Crystal; Symmetry; Functional; Remark; Result
Au4Nb; C2/m, #12; HISS; -; "cell volume (10 atoms) 172.1 Å³; volume per atom 17.21 Å³"
Cu3Li4RbCl12; Im-3, #204; r2SCAN; -; unit cell volume (40 atoms) 821.2 Å³
Cr2SiBi; P-1; r²SCAN+rVV10; -; "unit cell volume (Z = 20) 1480 Å³; volume per atom 18.50 Å³"
Ca2Fe2Si5O14(OH); P-1; r²SCAN+U; -; cell volume (Z = 2) 564.0 Å³
wurtzite InAs; P63mc; r2SCAN; -; "unit-cell volume 114.1 Å³; number of atoms in the cell 4; volume per atom 28.51 Å³"
orthorhombic FeSi2; -; vdW-DF-cx; -; "volume of the unit cell (48 atoms) 589.9 Å³; volume per atom 12.29 Å³"
AlIn2Pd4La; R-3m, #166; r2SCAN; -; "unit-cell volume (hexagonal axes) 464.9 Å³; number of formula units Z 3"
RuHfSr2O6; I4/m, #87; PBE; -; cell volume (Z = 2) 263.3 Å³
Al4Au4Y3Sr; Pm, #6; MACE-MPA-0 (machine-learned potential); -; "unit cell volume (12 atoms) 261.2 Å³; volume per atom 21.77 Å³"
NiSb2; Pnnm, #58; PET-OMat-S (machine-learned potential); -; "volume of the conventional unit cell 128.9 Å³; number of atoms in the cell 6"
Al3SrSi; I4mm, #107; MS-PBEl; -; "unit cell volume 216.0 Å³; number of formula units Z 2; volume per atom 21.60 Å³"
YLuCo6B4; P6/mmm; PBEsol; -; "cell volume V (Z = 1) 124.8 Å³; volume per atom 10.40 Å³"
Fe5AlMo2O12; R3; r²SCAN+U; -; volume of the conventional unit cell (hexagonal axes, 60 atoms) 625.2 Å³
AlBa2SbO6; P4/mmm, #123; PBEsol; -; unit cell volume (Z = 1) 127.4 Å³
NbTlRb2Cl6; I4/m, #87; r²SCAN+rVV10; -; "volume of the conventional unit cell (Z = 2) 616.8 Å³; volume per atom 30.84 Å³"
Ga3Ag2Y3; Cmcm, #63; r2SCAN; -; "conventional cell volume 695.0 Å³; number of atoms in the cell 32"
Y2Ge; Cmcm, #63; r²SCAN+rVV10; -; "unit-cell volume 315.2 Å³; number of formula units Z 4"
InPd5As; P4/mmm, #123; PBEsol; -; "unit cell volume 110.7 Å³; number of atoms in the cell 7; volume per atom 15.81 Å³"
CaNH; R3m, #160; r2SCAN; -; cell volume (hexagonal axes, Z = 3) 101.2 Å³
AgNaSe; P42/mmc, #131; r2SCAN; -; "unit cell volume 138.8 Å³; number of atoms in the cell 6"
YPd2In3; P6/mmm; r²SCAN+D3(BJ); -; "volume of the conventional unit cell 125.1 Å³; number of atoms in the cell 6"
zinc-blende ZnS; F-43m, #216; Stillinger-Weber (force field); -; "volume of the unit cell 158.0 Å³; number of atoms in the cell 8"
Rh4Np3Ge4; Immm, #71; r2SCAN; -; "cell volume 405.7 Å³; number of atoms in the cell 22"
ZnCaBa2; Cmm2, #35; r²SCAN+SOC; -; "unit cell volume 343.9 Å³; number of formula units Z 2; volume per atom 42.99 Å³"
AlScO3; P63cm, #185; r²SCAN+U; -; conventional cell volume (Z = 6) 307.2 Å³
LiAlI4; I-4; r2SCAN; -; "volume of the conventional unit cell 493.4 Å³; number of formula units Z 2"
Zr4C3; C2/m; r2SCAN; -; "unit cell volume 210.1 Å³; number of atoms in the cell 14; volume per atom 15.01 Å³"
Nb2Hf3Ge3C; P63/mcm, #193; r²SCAN+rVV10; -; volume of the conventional unit cell (Z = 2) 288.5 Å³
Rb2LiSb; P63/mmc; r2SCAN; -; "volume of the unit cell 305.9 Å³; number of atoms in the cell 8"
rutile VO2; P42/mnm, #136; PET-OMat-S (machine-learned potential); doubtful: it relaxed to a cell whose proportions differ from the given one's by over 8%; "unit cell volume 61.81 Å³; number of formula units Z 2"
ZnCu2IrSc4; R-3m, #166; MACE-MPA-0 (machine-learned potential); -; "volume of the conventional unit cell (hexagonal axes, 24 atoms) 420.7 Å³; volume per atom 17.53 Å³"
Sn4Ag3Au; C2/m, #12; PET-OMat-S (machine-learned potential); doubtful: it relaxed to a cell whose proportions differ from the given one's by over 8%; "cell volume V (16 atoms) 383.4 Å³; volume per atom 23.96 Å³"